DFT results

Sc₂Si₂N₄Se [P2₁] by r2SCAN+rVV10 => volume of the conventional unit cell 230.0 Å³, number of formula units Z 2
YNi₅ [P6/mmm] by PBEsol => volume of the conventional unit cell 78.05 Å³, number of atoms in the cell 6, volume per atom 13.01 Å³
Sc₂Pt₈As [P4/mmm] by SevenNet-l3i5 (machine-learned potential) => volume of the conventional unit cell (Z = 1) 180.9 Å³, volume per atom 16.45 Å³
HfZrSi₂O₈ [I-4m2] by PET-OMAD-S (machine-learned potential) => volume of the conventional unit cell 259.4 Å³, number of formula units Z 2, volume per atom 10.81 Å³
CaCo₂Ge₂ [I4/mmm] by SevenNet-0 (machine-learned potential) => volume of the conventional unit cell (10 atoms) 164.5 Å³
InYAl [P-62m] by PBEsol => volume of the conventional unit cell 204.5 Å³, number of formula units Z 3, volume per atom 22.73 Å³
La2Co [P-1] by r²SCAN => volume of the conventional unit cell 174.1 Å³, number of formula units Z 2
TeOCl2 [Pca21] by rVV10 => volume of the conventional unit cell (Z = 4) 360.3 Å³